{"compound": "LaMnIrGe2", "space_group": "I-4m2", "method": "r2SCAN", "energy above the ground-state hull [meV atom⁻¹]": 0.0, "cohesive energy Ec [eV per atom]": 5.18, "density of states at the Fermi energy [per eV per atom]": 0.40, "bare Sommerfeld coefficient [mJ/(mol K²)]": 4.70, "crystallographic density Dx [g/cc]": 9.37, "formation energy per atom including spin-orbit coupling [eV per atom]": -0.770}